Q: What does DFT-r2SCAN give for FeRu4Ga3 [I4/mmm]?
A: The PDOS(E_F) of iron 3d orbitals per eV per atom of Fe is 0.32, the PDOS(E_F) of ruthenium 4d orbitals per eV per atom of Ru is 1.19, the PDOS(E_F) of gallium 4s orbitals per eV per atom of Ga is 0.012 and the PDOS(E_F) of gallium 4p orbitals per eV per atom of Ga is 0.099.

Q: What does DFT-r2SCAN give for Pd₈Cu₂Se [Immm, #71]?
A: The PDOS(E_F) of palladium 4d orbitals per eV per atom of Pd is 0.54, the PDOS(E_F) of copper 3d orbitals per eV per atom of Cu is 0.33 and the PDOS(E_F) of selenium 4p orbitals per eV per atom of Se is 0.51.

Task: estimate the DFT-r2SCAN result for HfTaC₂ [P4/mmm, #123].
Answer: PDOS(E_F) of hafnium 5d orbitals per eV per atom of Hf 0.26, PDOS(E_F) of tantalum 5d orbitals per eV per atom of Ta 0.43 and PDOS(E_F) of carbon 2p orbitals per eV per atom of C 0.14

Q: What does DFT-r2SCAN give for Nb₂MoCr [Imma, #74]?
A: The PDOS(E_F) of niobium 4d orbitals per eV per atom of Nb is 0.48, the PDOS(E_F) of molybdenum 4d orbitals per eV per atom of Mo is 0.47 and the PDOS(E_F) of chromium 3d orbitals per eV per atom of Cr is 0.98.

Task: estimate the DFT-r2SCAN result for ScPt2ZnGa2 [P-3m1].
Answer: PDOS(E_F) of scandium 3d orbitals per eV per atom of Sc 0.79, PDOS(E_F) of platinum 5d orbitals per eV per atom of Pt 0.23, PDOS(E_F) of zinc 3d orbitals per eV per atom of Zn 0.017, PDOS(E_F) of gallium 4s orbitals per eV per atom of Ga 0.058 and PDOS(E_F) of gallium 4p orbitals per eV per atom of Ga 0.38

Q: What does DFT-r2SCAN give for Ba₈IrPd₃ [C222, #21]?
A: The PDOS(E_F) of barium 5d orbitals per eV per atom of Ba is 0.57, the PDOS(E_F) of iridium 5d orbitals per eV per atom of Ir is 0.095 and the PDOS(E_F) of palladium 4d orbitals per eV per atom of Pd is 0.029.

Task: estimate the DFT-r2SCAN result for LaAl12O19 [P63mc].
Answer: PDOS(E_F) of lanthanum 5d orbitals per eV per atom of La 0.54, PDOS(E_F) of lanthanum 4f orbitals per eV per atom of La 1.68, PDOS(E_F) of aluminum 3p orbitals per eV per atom of Al 0.023 and PDOS(E_F) of oxygen 2p orbitals per eV per atom of O 0.013

Task: estimate the DFT-r2SCAN result for Sc₃CuSi₂ [Pnma, #62].
Answer: PDOS(E_F) of scandium 3d orbitals per eV per atom of Sc 0.86, PDOS(E_F) of copper 3d orbitals per eV per atom of Cu 0.11 and PDOS(E_F) of silicon 3p orbitals per eV per atom of Si 0.17